Calculated properties

[r²SCAN+rVV10] TlHg3Se2 in C2/m: total spin moment per formula unit = 0.00 μB
[r2SCAN meta-GGA] Ba5P2F4 in P3m1: magnetic moment = 0.00 μB per formula unit
[r2SCAN meta-GGA] ZrBeB in I41md: net moment per formula unit = 0.00 μB
[v2-sregTM] MnFe3Pd3Ni in Pmm2 (remark: another spin order may be lower): magnetic moment = 13.98 μB per formula unit
[r2SCAN meta-GGA] CaRhSb in Pnma: total magnetic moment per formula unit = 0.00 μB
[r2SCAN meta-GGA] Zr2Nb3CrN6 in P3m1 (remark: another spin order may be lower): net moment = 2.50 μB/formula unit
[r²SCAN+SOC] Ti2FeB6 in R-3m (remark: another spin order may be lower): net magnetic moment = 3.90 μB/formula unit
[r²SCANh] Ba3Nb5O14N in P2: net magnetic moment = 0.00 μB/formula unit
[r²SCAN+U] BiU3O4 in P4/mmm: magnetic moment = 7.33 μB per formula unit
[LDA (VWN)] Mg2GdCu in I4/mmm: total spin moment = 0.00 μB per formula unit
[r²SCAN+rVV10] LISe in Fd-3m: total magnetic moment per formula unit = 0.00 μB
[r2SCAN meta-GGA] Y6Co2Ga in Immm (remark: the magnetic order is undecided): total spin moment = 0.00 μB per formula unit